IrRu2 intermetallic (space group I4/mmm, tetragonal); MS0; unit cell volume (Z = 2) 81.11 Å³; volume per atom 13.52 Å³
LaCo2Ga5 intermetallic (space group Immm, orthorhombic); DFT-HSE06; conventional cell volume (Z = 2) 268.7 Å³
manganese gallium oxide (MnGaO3) (space group P-1, triclinic); DFT-r2SCAN; unit-cell volume (10 atoms) 109.2 Å³; volume per atom 10.92 Å³
ruthenium iron oxide (RuFeO3) (space group R3c, rhombohedral); CHGNet 0.3.0 (machine-learned potential) (remark: doubtful: it relaxed to a cell whose proportions differ from the given one's by over 8%); unit cell volume (hexagonal axes, 30 atoms) 323.8 Å³